Compound; Symmetry; Functional; Remark; Result
monoclinic InCd₂AgS₄; Cm; r2SCAN+rVV10; -; unit cell volume (Z = 2) 394.4 Å³
orthorhombic W₃Nb₂; Fmmm; PET-MAD-S 1.6 (machine-learned potential); -; "unit cell volume (Z = 4) 334.7 Å³; volume per atom 16.73 Å³"
monoclinic SnGe₃S₄; C2/m; PET-OMAD-S (machine-learned potential); -; "unit cell volume 323.3 Å³; number of formula units Z 2; volume per atom 20.20 Å³"
orthorhombic NiPt₆ReMn; Fmm2; r2SCAN; doubtful; "unit cell volume 524.3 Å³; number of formula units Z 4; volume per atom 14.56 Å³"
Ga3AlP3As; Pmm2; r2SCAN; -; "unit cell volume 334.4 Å³; number of formula units Z 2"
orthorhombic GaAl₄P₃Se₃; Pmm2; LDA; -; unit cell volume (11 atoms) 238.6 Å³
monoclinic Cd₂Cs₂OSe₂; C2/m; HSE06; -; unit cell volume (14 atoms) 420.7 Å³
hexagonal Cs₅SiAs₃; P6̄2m; r2SCAN; -; "unit cell volume 427.5 Å³; number of atoms in the cell 9; volume per atom 47.50 Å³"
monoclinic Sn₃GaSb; C2/m; r2SCAN+rVV10; -; unit cell volume (Z = 4) 646.6 Å³
rhombohedral Cu₂NiPd; R3̄m; SevenNet-l3i5 (machine-learned potential); -; "unit cell volume (hexagonal axes) 151.8 Å³; number of atoms in the cell 12"
Ni (nickel); -; PBE; -; "unit cell volume (4 atoms) 44.20 Å³; volume per atom 11.05 Å³"
InAl3N2P2; P3m1; r2SCAN; -; unit cell volume (8 atoms) 129.0 Å³
monoclinic ZnCsSb₂; P2₁/c; r2SCAN; -; unit cell volume (Z = 4) 614.6 Å³
orthorhombic ordered In₀.₇₅Al₀.₂₅P; Pmm2; r2SCAN+SOC; -; "unit cell volume 194.3 Å³; number of atoms in the cell 8; volume per atom 24.29 Å³"
rhombohedral TlHF₂; R3̄m; r2SCAN; -; "unit cell volume (hexagonal axes) 232.9 Å³; number of formula units Z 3"
monoclinic CaP₂; P2₁/m; PBEsol; -; "unit cell volume 116.3 Å³; number of atoms in the cell 6"
ZrP2S8; P-4n2; r2SCAN+rVV10; -; unit cell volume (44 atoms) 1111 Å³
tetragonal Ni₂DyP₂; I4/mmm; PBEsol; -; unit cell volume (Z = 2) 135.8 Å³
orthorhombic Sn₈PdZn₁₅O₃₂; Cmm2; r2SCANh; -; "unit cell volume 1301 Å³; number of atoms in the cell 112"
Ti3WAl4; C2/m; r2SCAN; -; "unit cell volume 250.9 Å³; number of atoms in the cell 16"
GaAlBi2; I-42d; PET-OMat-S (machine-learned potential); -; "unit cell volume (16 atoms) 540.6 Å³; volume per atom 33.78 Å³"
rhombohedral CrI₃ (chromium triiodide); R3̄; rVV10; -; unit cell volume (hexagonal axes, Z = 6) 825.4 Å³
monoclinic UPb₃O₆; C2/c; r2SCAN; -; "unit cell volume (80 atoms) 1437 Å³; volume per atom 17.96 Å³"
orthorhombic SrTa₂O₆ (strontium metatantalate); Pnma; revTPSS; -; "unit cell volume 477.7 Å³; number of atoms in the cell 36"